r2SCAN+rVV10 run on zinc gallium indium oxide glass (Ga/(Zn+Ga+In) = 0.15, In/(Zn+Ga+In) = 0.14) (remark: a learned potential made the glass; this method failed its lab check; its conductivities tend to be low) finished: harmonic (Allen-Feldman) thermal conductivity at 600 K = 0.841 W/(m K)
HSE06 run on ZrTi2O6 (Cm), at a pressure of 2.5 GPa finished: computed electronic band gap = 4.76 eV